Calculated properties

As measured, InS (Pnnm) has a band gap of 1.9 eV (orthorhombic).
Task: estimate the PBE result for orthorhombic InS.
Answer: theoretical widest gap near the Fermi level 0.912 eV and theoretical gap between filled and empty levels 0.912 eV

Task: estimate the r2SCAN+U result for LaFeMoO6 (C2/m, #12).
Answer: volume 13.1 Å³ per atom

Q: What does LDA give for InAl2P2As (I-4m2, #119) (with the lattice vectors of InAl2P2Sb)?
A: The hole mass (harmonic mean over directions) is 0.204 m_e.

Task: estimate the r2SCAN+rVV10 result for KCuO2 (Cmcm, #63).
Answer: formation energy -1.18 eV per atom

Task: estimate the r2SCAN+rVV10 result for RbKPb2S3 (Cc, #9).
Answer: density 4.63 g/cm³, energy above competing phases 3 meV/atom and cohesive energy 3.41 eV/atom

Task: estimate the PET-OMAD-S (machine-learned potential) result for 3R-InCuO2.
Answer: shear modulus (Hill average) 32.90 GPa, Young's modulus (Hill average) 91.15 GPa, elastic constant C11 176.1 GPa, elastic constant C12 80.08 GPa, elastic constant C13 101.5 GPa and elastic constant C33 332.3 GPa

Task: estimate the r²SCAN result for KB2AsO6 (P1, #1) (spin polarisation off).
Answer: formation energy -2.09 eV per atom

Task: estimate the PBEsol result for hcp Y (remark: without LO-TO splitting).
Answer: highest zone-center phonon frequency 157 cm⁻¹

Task: estimate the r2SCAN+rVV10 result for CsRbPb2Br6 (I-42m, #121).
Answer: density 4.76 g/cm³, energy above competing phases 29 meV/atom and cohesive energy 3.12 eV/atom

Q: What does r²SCAN give for MgIrSn4 (I4/mcm, #140)?
A: The volume is 22.4 Å³ per atom.

Q: What does LDA give for 2H-SnS2 (P-3m1) (-0.5% biaxial strain in the (0001) plane)?
A: The mean electron effective mass is 0.33 electron masses.

Q: What does PBEsol give for Co3Ni3N2 (P321) (remark: the magnetic order is undecided)?
A: The largest atomic moment is 0.62 μB, the magnetisation is 0.00 T, the size of the spin polarisation at Fermi level is 0.0 % and the lead of parallel spins over the best other order is -1 meV per magnetic atom.